- WMoS₂Se₂ (Cm), free-standing 2D crystal, 2-layer stack: r²SCAN+D3(BJ) cleavage energy Ecl 0.45 J m⁻²
- BaSi2 (P-3m1), on the lattice of CaSi2: r2SCAN electrical resistivity at 300 K 23.3 μΩ cm
- PrHoAl₄ (F4̄3m): r2SCAN formation enthalpy -0.54 eV/atom
- HgZnGeSe₄ (I4̄): r²SCAN+rVV10 formation enthalpy -0.43 eV/atom
- Co₅NiPt₂ (P4/mmm): r2SCAN formation enthalpy -0.08 eV/atom
- HgIn₂Te₂ (C2/m): r²SCAN+rVV10 formation enthalpy -0.25 eV/atom
- RbNbBr₃Cl₃ (R3), element: Rb: PBEsol, harmonic lowest optical phonon frequency at Γ (PBEsol, negative if imaginary) 28 cm⁻¹, highest Γ-point phonon frequency without LO-TO splitting (PBEsol) 334 cm⁻¹, lowest phonon frequency at cell-doubling q-points (PBEsol, negative if imaginary) 14 cm⁻¹, largest imaginary phonon frequency from PBEsol (shown as negative, 0 if none) 0 cm⁻¹, maximum phonon frequency (PBEsol) 365 cm⁻¹, average phonon wavenumber in GGA-PBEsol 124 cm⁻¹
- DyBO₃ (R3̄c): r2SCAN (remark: 4f levels left out) calculated minimum direct band gap 5.91 eV
- NiPtP4 (P21/c): r2SCAN formation enthalpy -0.59 eV/atom
- Si5H3Cl (P3): HSE06+D3 formation enthalpy -0.12 eV/atom
- 1T-PtS2 (P-3m1): r²SCAN+rVV10 hole effective mass in the heaviest direction 0.81 m_0, hole density-of-states effective mass 3.36 m_0, VB1–VB2 splitting at the VBM 1.02 eV, minimum energy spacing between the highest and second-highest valence bands near the band edge 0.92 eV
- Ga₃P₂N (Cmc2₁): PBEsol polycrystalline transverse sound velocity 3.662 km/s, Debye temperature (elastic) 474.1 K